glassy N-Si (42.9 at.% Si, balance N), point defect Sn_Si | HSE (remark: this method failed its lab check in oxides; a learned potential made the glass; the carrier often lies away from the defect) | standard deviation of the thermodynamic transition level ε(+1/0) with respect to the VBM, over sites 0.21 eV
glassy O0.6667Zr0.3333, point defect C_i | HSE (remark: this method failed its lab check; a learned potential made the glass; often metastable) | standard deviation of the thermodynamic transition level ε(+1/0) with respect to the VBM, over sites 0.38 eV | standard deviation of the thermodynamic transition level ε(0/-1) with respect to the VBM, over sites 0.48 eV | standard deviation of the thermodynamic transition level ε(+1/-1) with respect to the VBM, over sites 0.39 eV